smithsonite (ZnCO3) | PET-OMat-S (machine-learned potential) | cell volume (hexagonal axes) 294.5 Å³ | number of atoms in the cell 30
orthorhombic Al6CuNi5 (Cmmm) | SevenNet-l3i5 (machine-learned potential) | unit cell volume (24 atoms) 292.1 Å³ | volume per atom 12.17 Å³
MoSeTe (P-6m2) | PET-OMat-S+D3(BJ) (machine-learned potential) | unit cell volume 131.0 Å³ | number of formula units Z 2
tetragonal Pd3Co2Fe5 (P4/mmm) | EAM (force field) | conventional cell volume 125.8 Å³ | number of atoms in the cell 10
orthorhombic NiMn2Si3 (P2_12_12_1) | DFT (r2SCAN) | unit cell volume (24 atoms) 274.8 Å³
orthorhombic WNbO5 (Amm2) | DFT-PBE | volume of the unit cell (Z = 2) 193.2 Å³ | volume per atom 13.80 Å³
MgCd2Y3PtCu2 (Amm2) | MS-B86bl | cell volume V 386.2 Å³ | number of formula units Z 2
NbReS2Te2 (Imm2) | DFT-PBEsol | conventional cell volume (24 atoms) 534.0 Å³
cubic Mn3GeN (Pm-3m) | DFT (r2SCAN) | unit-cell volume 64.10 Å³ | number of atoms in the cell 5
ScAu2 (I4/mmm) | DFT (LDA) | volume of the conventional unit cell (6 atoms) 104.7 Å³
monoclinic Al2Ga2ScN5 (C2/m) | DFT-PBE | cell volume V 192.8 Å³ | number of formula units Z 2
monoclinic Lu2Br2Cl (C2/m) | HSE06+D3 | unit-cell volume (Z = 4) 510.8 Å³
CsCl-type RbI (Pm-3m) | PET-OMat-S (machine-learned potential) | unit cell volume 90.78 Å³ | number of formula units Z 1
orthorhombic Cd2GeSe4 (Fmm2) | DFT (r2SCAN) | unit cell volume 805.8 Å³ | number of formula units Z 4 | volume per atom 28.78 Å³
CuMnOSe (P-1) | r2SCAN+rVV10 | conventional cell volume 1275 Å³ | number of atoms in the cell 80
hexagonal SnNi2 (P6_3/mmc) | DFT (r2SCAN) | volume of the conventional unit cell 81.71 Å³ | number of atoms in the cell 6
cubic perovskite OsKO3 | rev-vdW-DF2 | unit cell volume 59.82 Å³ | number of formula units Z 1
orthorhombic IrCr2 (Cmcm) | DFT-PBEsol | unit cell volume 148.2 Å³ | number of formula units Z 4
triclinic CrKBr3 (P-1) | r2SCAN+rVV10 | unit cell volume 290.1 Å³ | number of atoms in the cell 10 | volume per atom 29.01 Å³
monoclinic Hg4O2TeS (Cm) | MACE-MPA-0 (machine-learned potential) | unit cell volume 382.0 Å³ | number of formula units Z 2
CsNaPo (P4/nmm) | vdW-DF-cx | unit cell volume 253.8 Å³ | number of atoms in the cell 6 | volume per atom 42.29 Å³
orthorhombic W2Y5Li3B20 (Cmmm) | DFT (r2SCAN) | volume of the conventional unit cell 1248 Å³ | number of formula units Z 4 | volume per atom 10.40 Å³
CuPt-ordered GaP0.5As0.5 (R3m) | DFT-PBEsol | unit-cell volume (hexagonal axes, 12 atoms) 259.1 Å³ | volume per atom 21.59 Å³
TaMoCo3Al3 (Pmm2) | EAM (force field) | volume of the unit cell 115.7 Å³ | number of atoms in the cell 8